{"formula": "Rb3Tl3PbO8", "sg": "R-3m, #166", "xc": "r²SCAN shifted to the HSE06 gap", "RI at 589 nm (polarization ⊥ c)": 2.22, "n_c(589 nm)": 2.06}